Calculated properties

Sr2IrAuN (P4/mmm)
functional: r²SCAN
unscreened Drude ħω_p: 4.98 eV
minimum unscreened plasma energy over polarizations: 3.48 eV
lowest plasmon energy ħω_pl: 8.75 eV
plasmonic figure of merit −ε′/ε″ at 633 nm: 0.14
αs (opaque sample): 49 %

PtSiBi (R-3m)
functional: r²SCAN+rVV10
unscreened Drude ħω_p: 6.12 eV
minimum unscreened plasma energy over polarizations: 4.62 eV
lowest plasmon energy ħω_pl: 17.53 eV
plasmonic figure of merit −ε′/ε″ at 633 nm: 0.21
αs (opaque sample): 35 %
luminous transmittance of a 10 nm thick film: 24 %

Y4GaS3 (I4/mmm)
functional: r²SCAN
unscreened Drude ħω_p: 3.29 eV
minimum unscreened plasma energy over polarizations: 2.99 eV
lowest plasmon energy ħω_pl: 15.19 eV
αs (opaque sample): 55 %
luminous transmittance of a 10 nm thick film: 45 %
energy width ΔE of the hyperbolic window: 0.00 eV

rhombohedral Pd3AuBi8 (R-3)
functional: r²SCAN+rVV10
unscreened Drude ħω_p: 3.98 eV
lowest plasmon energy ħω_pl: 14.17 eV
plasmonic figure of merit −ε′/ε″ at 633 nm: 0.37
αs (opaque sample): 30 %
luminous transmittance of a 10 nm thick film: 15 %
energy width ΔE of the hyperbolic window: 0.00 eV

orthorhombic Rh2GeSb (Pmn21)
functional: r²SCAN
unscreened Drude ħω_p: 3.62 eV
minimum unscreened plasma energy over polarizations: 2.62 eV
lowest plasmon energy ħω_pl: 19.40 eV
αs (opaque sample): 50 %
luminous transmittance of a 10 nm thick film: 21 %
energy width ΔE of the hyperbolic window: 0.11 eV

TiMo15 (Cmmm)
functional: r²SCAN
unscreened Drude ħω_p: 7.43 eV
minimum unscreened plasma energy over polarizations: 7.20 eV
lowest plasmon energy ħω_pl: 11.16 eV
plasmonic figure of merit −ε′/ε″ at 633 nm: 0.02
αs (opaque sample): 33 %
luminous transmittance of a 10 nm thick film: 14 %

orthorhombic LaAm3N4 (Cmmm)
functional: r²SCAN
unscreened Drude ħω_p: 1.86 eV
minimum unscreened plasma energy over polarizations: 1.39 eV
lowest plasmon energy ħω_pl: 12.86 eV
αs (opaque sample): 64 %
luminous transmittance of a 10 nm thick film: 51 %
energy width ΔE of the hyperbolic window: 0.00 eV

double perovskite LiBa2OsO6
functional: r²SCAN
unscreened Drude ħω_p: 1.14 eV
lowest plasmon energy ħω_pl: 0.81 eV
width of the transparent region above the plasmon frequency: 1.20 eV
αs (opaque sample): 75 %
luminous transmittance of a 10 nm thick film: 66 %
average interband ε₂ between 800 and 2500 nm: 0.21

Sc4InC2Sb (P-6m2)
functional: r²SCAN
unscreened Drude ħω_p: 4.26 eV
minimum unscreened plasma energy over polarizations: 0.42 eV
lowest plasmon energy ħω_pl: 13.78 eV
plasmonic figure of merit −ε′/ε″ at 633 nm: 0.14
αs (opaque sample): 46 %
luminous transmittance of a 10 nm thick film: 38 %

tetragonal FeRhPt2 (P4/mmm)
functional: r²SCAN
unscreened Drude ħω_p: 5.97 eV
minimum unscreened plasma energy over polarizations: 5.75 eV
plasmonic figure of merit −ε′/ε″ at 633 nm: 0.27
αs (opaque sample): 30 %
luminous transmittance of a 10 nm thick film: 11 %
energy width ΔE of the hyperbolic window: 0.00 eV

Y2AgZn4Al3 (P-4m2)
functional: r²SCAN
unscreened Drude ħω_p: 5.16 eV
minimum unscreened plasma energy over polarizations: 5.01 eV
lowest plasmon energy ħω_pl: 13.23 eV
plasmonic figure of merit −ε′/ε″ at 633 nm: 0.04
αs (opaque sample): 39 %
luminous transmittance of a 10 nm thick film: 26 %

Ti4Ta2Ge5 (Ibam)
functional: r²SCAN
unscreened Drude ħω_p: 1.68 eV
minimum unscreened plasma energy over polarizations: 1.32 eV
lowest plasmon energy ħω_pl: 19.15 eV
αs (opaque sample): 46 %
luminous transmittance of a 10 nm thick film: 21 %
energy width ΔE of the hyperbolic window: 0.00 eV

ErNi2B2 (C2/c)
functional: r²SCAN
unscreened Drude ħω_p: 3.52 eV
minimum unscreened plasma energy over polarizations: 2.68 eV
lowest plasmon energy ħω_pl: 17.12 eV
plasmonic figure of merit −ε′/ε″ at 633 nm: 0.08
αs (opaque sample): 44 %
luminous transmittance of a 10 nm thick film: 29 %

Sc6MgAg5 (Immm)
functional: r²SCAN
unscreened Drude ħω_p: 3.80 eV
minimum unscreened plasma energy over polarizations: 3.67 eV
lowest plasmon energy ħω_pl: 11.00 eV
plasmonic figure of merit −ε′/ε″ at 633 nm: 0.17
αs (opaque sample): 43 %
luminous transmittance of a 10 nm thick film: 43 %

monoclinic Hf3TaSb (C2/m)
functional: r²SCAN
unscreened Drude ħω_p: 2.66 eV
minimum unscreened plasma energy over polarizations: 1.70 eV
lowest plasmon energy ħω_pl: 18.72 eV
αs (opaque sample): 45 %
luminous transmittance of a 10 nm thick film: 19 %
energy width ΔE of the hyperbolic window: 0.00 eV

monoclinic WPt4Cu (C2/m)
functional: r²SCAN
unscreened Drude ħω_p: 6.03 eV
minimum unscreened plasma energy over polarizations: 4.09 eV
plasmonic figure of merit −ε′/ε″ at 633 nm: 0.22
αs (opaque sample): 32 %
luminous transmittance of a 10 nm thick film: 16 %
energy width ΔE of the hyperbolic window: 0.00 eV